crystal & symmetry & functional & result \\
\hline
PdGa2Se4 & Fd-3m & r2SCAN+rVV10 & unit cell volume 1207 Å³; number of formula units Z 8; volume per atom 21.56 Å³ \\
tetragonal Ni₁₄AlGe & P4/mmm, No. 123 & r²SCAN & unit cell volume (16 atoms) 172.6 Å³ \\
CoGeAs & Pmn21 & r²SCAN & unit cell volume (Z = 2) 90.24 Å³ \\
La4Pd3O8 & I4/mmm & r²SCAN & unit cell volume (Z = 2) 440.4 Å³; volume per atom 14.68 Å³ \\
rhombohedral NbBTe & R-3m, No. 166 & optB86b-vdW & unit cell volume (hexagonal axes, Z = 6) 303.5 Å³ \\
SnSi3 & P-4m2 & PBE & unit cell volume (4 atoms) 95.57 Å³; volume per atom 23.89 Å³ \\
gamma-Si₃N₄ & Fd-3m, No. 227 & TM & unit cell volume (56 atoms) 462.7 Å³; volume per atom 8.262 Å³ \\
tetragonal LaB₅C & P4mm, No. 99 & PBE & unit cell volume 68.58 Å³; number of formula units Z 1 \\
monoclinic Hf₄CN₃ & C2/c, No. 15 & PBEsol & unit cell volume 369.7 Å³; number of atoms in the cell 32; volume per atom 11.55 Å³ \\
trigonal Nb₃TeBr₃Cl₄ & P3m1, No. 156 & r2SCAN+rVV10 & unit cell volume 283.7 Å³; number of formula units Z 1; volume per atom 25.79 Å³ \\
tetragonal ZrTi₃N₄ & I4/mmm, No. 139 & r²SCAN & unit cell volume 163.5 Å³; number of formula units Z 2 \\
Ba3CeAcO6 & P3m1 & r²SCAN & unit cell volume 213.0 Å³; number of formula units Z 1 \\